First-principles data

Compound  Symmetry  Case  Method  Remark  Result
hexagonal ordered Sc5Sb1.5As1.5  P-62m  -  r2SCAN  -  states at the Fermi level per eV per atom of its element (Sc 3d) 0.84; states at the Fermi level per eV per atom of its element (Sb 5s) 0.004; states at the Fermi level per eV per atom of its element (Sb 5p) 0.053; states at the Fermi level per eV per atom of its element (As 4s) 0.005; states at the Fermi level per eV per atom of its element (As 4p) 0.052
monoclinic Y15HfO24  C2  -  r2SCAN  -  states at Fermi level with spin-orbit coupling 0.11 per eV per atom; cohesive energy with spin-orbit coupling 7.21 eV/atom
tetragonal BaAuZn2Sn  I4mm  119Sn Mössbauer spectrum  r2SCAN  -  isomer shift against CaSnO3 or SnO2 (Sn) 2.02 mm/s; quadrupole splitting (Sn) -0.91 mm/s; field gradient Vzz (Sn) 11.0 ×10²¹ V/m²; field gradient's asymmetry (Sn) 0.00
monoclinic Rb2SrP2O7  C2/c  -  r2SCAN  -  mean on site force constant (Rb) 38 N/m; mean on site force constant (Sr) 129 N/m; mean on site force constant (P) 1013 N/m; mean on site force constant (O) 334 N/m
wurtzite CdTe  P63mc  Te-on-Cd antisite  r²SCAN+rVV10 with HSE06 band edges  -  zero phonon line (electron capture at charge +1) 1.20 eV; relaxation energy (electron capture at charge +1) 0.44 eV; mean phonon energy (electron capture at charge +1) 14 meV; lower bound on the Huang Rhys factor (electron capture at charge +1) 32.3; classical barrier to nonradiative capture (electron capture at charge +1) 0.33 eV; emission peak if radiative (electron capture at charge +1) 0.76 eV
CaAuAl4Ge2  R-3m  -  r2SCAN  -  density of states within about 0.2 eV of the Fermi level 0.158 states/eV per atom
monoclinic BaPu(PO4)2  C2/m  -  r2SCAN  -  net magnetic moment 0.3 μB/atom
rhombohedral Mn2(SO4)3  R-3  -  r²SCAN+U  -  rms displacement at 298 K (Mn, c) 0.079 Å; rms displacement at 298 K (Mn, perpendicular to c) 0.081 Å; rms displacement at 298 K (S, c) 0.079 Å; rms displacement at 298 K (S, perpendicular to c) 0.082 Å; rms displacement at 298 K (O, c) 0.113 Å; rms displacement at 298 K (O, perpendicular to c) 0.109 Å
La2PtZn7  P-4m2  -  r2SCAN  -  reflectance (450 nm) 58 %; reflectance (550 nm) 59 %; reflectance (633 nm) 65 %; reflectance (650 nm) 67 %
monoclinic Cu8Al3  C2/m  -  SevenNet-0 (machine-learned potential)  -  bulk modulus 128 GPa
orthorhombic Ba4GaSbO8  Cmmm  600 K  r2SCAN  -  lattice thermal conductivity (a) 2.2 W/(m K); lattice thermal conductivity (b) 1.9 W/(m K); lattice thermal conductivity (c) 2.1 W/(m K)
triclinic C12H16CdN2O10  P-1  -  HSE06  -  calculated least direct gap 4.13 eV; calculated band gap with spin-orbit coupling 4.00 eV
tetragonal Cu4AgZn5  P4/mmm  -  r2SCAN  -  resistivity times mean free path along worst axis 10.1 ×10⁻¹⁶ Ω m²
tetragonal Tl2BaTa2O7  I4/mmm  -  r2SCAN  -  electrons per atom (filled shells, Ta 5d) 2.4; band centre from the valence band top (filled shells, Ta 5d) -3.95 eV; electrons per atom (filled shells, O 2p) 5.0; band centre from the valence band top (filled shells, O 2p) -2.49 eV
tetragonal Cu2AuPS4  I-4  -  HSE06+D3  -  calculated band gap 2.0 eV
monoclinic GeGaF5  C2/c  cell parameters taken from SnGaF5  PBEsol  -  onset of strong absorption (10 per μm) 4.389 eV; reflectance at 589 nm 6.955 %; refractive index at 589 nm 1.716; extinction coefficient at 589 nm 0.000; refractive index at 193 nm 2.033; extinction coefficient at 193 nm 0.733
orthorhombic CuRhGeS4  Imma  -  HSE06  -  calculated band gap 1.2 eV
tetragonal Sm3Si6N11  P4bm  -  r2SCAN  -  hole Frohlich coupling 2.38; hole polaron binding 166 meV; hole polaron mass 2.5 m_e; mean longitudinal polar phonon 68 meV
orthorhombic Sr6MgCu  Amm2  -  r2SCAN  -  nearest neighbours (Mg–Cu) 2.69 Å; nearest neighbours (Sr–Cu) 3.23 Å; nearest neighbours (Sr–Mg) 3.48 Å; nearest neighbours (Sr–Sr) 4.04 Å
monoclinic Na2Sb2(C2O4)F6  C2/c  electrons  HSE06+SOC  The electrons are so heavy that they may hop rather than move in bands, which the calculation assumes  Seebeck coefficient at 300 K (doping 1e+18 per cm³) -716 μV/K; Seebeck coefficient at 300 K (doping 1e+19 per cm³) -518 μV/K; Seebeck coefficient at 300 K (doping 1e+20 per cm³) -320 μV/K; Seebeck coefficient at 300 K (doping 1e+21 per cm³) -132 μV/K
a-Si23Sb5Te10S62 (at.%)  -  -  r²SCAN+rVV10  a learned potential made the glass; its conductivities tend to be high  Cahill-Pohl minimum thermal conductivity at 300 K 0.30 W/(m K); Cahill-Pohl minimum thermal conductivity at high temperature 0.30 W/(m K); longitudinal speed of sound 2.52 km/s; transverse speed of sound 1.30 km/s
CdBeTe2  Pmn21  holes  r²SCAN+SOC  -  Seebeck coefficient at 300 K (doping 1e+18 per cm³) 410 μV/K; Seebeck coefficient at 300 K (doping 1e+19 per cm³) 225 μV/K; Seebeck coefficient at 300 K (doping 1e+20 per cm³) 98 μV/K; Seebeck coefficient at 300 K (doping 1e+21 per cm³) 24 μV/K
rhombohedral Sr4SnO6  R-3c  300 K  r2SCAN  -  lattice thermal conductivity 3.6 W/(m K); isotopically pure lattice thermal conductivity 3.6 W/(m K); lattice thermal conductivity in 100 nm grains 2.8 W/(m K); lattice thermal diffusivity 1.6 mm²/s; isochoric heat capacity 2.28 MJ/(m³ K); heat capacity weighted anharmonic linewidth percent of frequency 2.4
hexagonal Hf6FeIn2  P-62m  -  r2SCAN  -  calculated band gap with spin-orbit coupling 0.00 eV